First-principles data

Task: estimate the PBEsol+DMFT result for Mo₂V (I4/mmm, tetragonal).
Answer: linear specific heat coefficient γ 4.245 mJ/(mol K²)

Task: estimate the PBEsol+DMFT result for the (010) facet of CoPSc (Pnma, orthorhombic) (5.6 Å thick film).
Answer: linear specific heat coefficient γ 4.977 mJ/(mol K²)

Task: estimate the PBEsol+DMFT result for BCo₂Ga₂La (P4/mmm, tetragonal) (strained +1.12% in shear between [100] and [001]).
Answer: linear specific heat coefficient γ 31.974 mJ/(mol K²)

Task: estimate the r2SCAN+rVV10, harmonic, at constant volume result for BS₅Ta₄ (C2/m, monoclinic).
Answer: harmonic vibrational heat capacity at 298 K calculated with r2SCAN 212 J/(mol K)

Task: estimate the DFT (r2SCAN) result for a-Zr₇₆Ni₂₄ (remark: a learned potential made the glass).
Answer: density of states at the Fermi level 1 per eV per atom and unrenormalized Sommerfeld coefficient γ 2.9 ×10⁻⁴ k_B/K per atom

Q: What does DFT-PBEsol give for B2 RhY?
A: The linear CTE α_avg (300 K) is 9.501 ppm/°C, the overall Grueneisen parameter (T = 300 K) is 1.651, the Cp(300 K) is 49.52 J/(mol K) and the S at 298.15 K is 77.94 J/(mol K).

Task: estimate the DFT (r2SCAN) result for Sc3Ag2 (P4/mmm).
Answer: E_hull 26 meV atom⁻¹, atomisation energy per atom 3.76 eV per atom, density of states at the Fermi level 0.77 per eV per atom, unenhanced Sommerfeld coefficient γ 9.10 mJ/(mol K²) and crystal density 5.53 g/cm³

Task: estimate the r2SCAN+rVV10 result for Ba2Ag2SbP (P-6m2).
Answer: 50 K vibrational entropy 48.0 J/(mol K), 100 K vibrational entropy 118.2 J/(mol K), 200 K vibrational entropy 210.6 J/(mol K), 298 K vibrational entropy 267.6 J/(mol K), 600 K vibrational entropy 370.8 J/(mol K) and 1000 K vibrational entropy 447.0 J/(mol K)